DFT results

r2SCAN meta-GGA run on Mo2SiO5 [P-62m] finished: calculated density = 5.19 g/cm^3, energy above the convex hull of competing phases = 110 meV atom⁻¹, energy of cohesion = 5.98 eV per atom
r2SCAN+rVV10 run on a-Ge–As–Te–Se (11 at.% Ge, 14 at.% As, 27 at.% Te and 48 at.% Se) (remark: a learned potential made the glass) finished: mass density (ρ) = 4.69 g/cm^3
revTPSS run on Ti6Sc2C7 [C2/m] finished: calculated density = 4.50 g/cm^3, density of states at the Fermi level = 0.31 per eV per atom
r2SCAN meta-GGA run on Ni5Co4Ge [Cmmm] finished: calculated density = 9.22 g/cm^3, energy above the convex hull of competing phases = 38 meV atom⁻¹, energy of cohesion = 4.65 eV per atom, density of states at the Fermi level = 0.76 per eV per atom
r2SCAN+rVV10 run on a-ZnInZrOx (Zn:In:Zr = 64:22:14) (remark: a learned potential made the glass) finished: mass density (ρ) = 5.94 g/cm^3
DFT (PBEsol) run on W2TiC3 [P63/mmc] finished: calculated density = 12.44 g/cm^3, energy above the convex hull of competing phases = -10 meV atom⁻¹, density of states at the Fermi level = 0.15 per eV per atom
r2SCAN+rVV10 run on InZnPTe [P3m1] finished: calculated density = 5.25 g/cm^3, energy above the convex hull of competing phases = 15 meV atom⁻¹, energy of cohesion = 3.02 eV per atom
r2SCAN+rVV10 run on Mg3HgTe4 [I-42m] finished: calculated density = 4.81 g/cm^3, energy above the convex hull of competing phases = 10 meV atom⁻¹, energy of cohesion = 2.81 eV per atom
r2SCAN meta-GGA run on Hf3Mg2N4 [R-3m] finished: calculated density = 9.36 g/cm^3, energy above the convex hull of competing phases = 102 meV atom⁻¹, energy of cohesion = 6.15 eV per atom, density of states at the Fermi level = 0.27 per eV per atom
r2SCAN meta-GGA run on amorphous Fe61B20Hf19 (remark: a learned potential made the glass) finished: mass density (ρ) = 9.50 g/cm^3
r2SCAN+U run on Ni2Sc2O5 [P21/c] finished: calculated density = 5.21 g/cm^3, energy above the convex hull of competing phases = 50 meV atom⁻¹
r2SCAN meta-GGA run on HfNbSn [I4/mmm] finished: calculated density = 10.34 g/cm^3, energy above the convex hull of competing phases = -2 meV atom⁻¹, energy of cohesion = 5.70 eV per atom, density of states at the Fermi level = 0.42 per eV per atom
r2SCAN+rVV10 run on amorphous Ge32Sn14S54 (remark: a learned potential made the glass) finished: mass density (ρ) = 3.85 g/cm^3
r2SCAN meta-GGA run on CaTi2O5 [Pmmn] finished: calculated density = 3.49 g/cm^3, energy above the convex hull of competing phases = 24 meV atom⁻¹, energy of cohesion = 6.59 eV per atom
r2SCAN+rVV10 run on BiAg2GeO5 [P-1] finished: calculated density = 7.98 g/cm^3, energy above the convex hull of competing phases = 28 meV atom⁻¹, energy of cohesion = 4.09 eV per atom
r2SCAN meta-GGA run on CaCu5-type Fe5Y finished: calculated density = 6.82 g/cm^3, energy above the convex hull of competing phases = 21 meV atom⁻¹, energy of cohesion = 4.57 eV per atom, density of states at the Fermi level = 0.81 per eV per atom